## Pm-3m NdCd(110) on Cm InGa3N4(010) [wurtzite (11-20)]
r2SCAN+rVV10 results
shortest interatomic distance across the interface: 2.35 Å
interfacial dipole shift: -0.664 eV

## melt-quenched amorphous TiO2-PbO (molar ratio 60:40)
r2SCAN+rVV10 results
remark: a learned potential made the glass
high-frequency dielectric constant ε_∞: 5.01
total static dielectric constant: 28.5